Calculated properties

When GeSb4Se4 (space group P-3m1) is calculated with DFT-HSE06, the calculated band gap is 0.00 eV.

We ran r²SCAN and r²SCAN+rVV10 on Ca₂SnS₄ (space group Pnma) and found that its electronic permittivity is 4.40, its ionic permittivity is 3.64, its refractive index is 2.10, its birefringence is 0.133, its reflectance below the gap is 0.126 and its electronic polarisability is 23.5 Å³ per formula unit.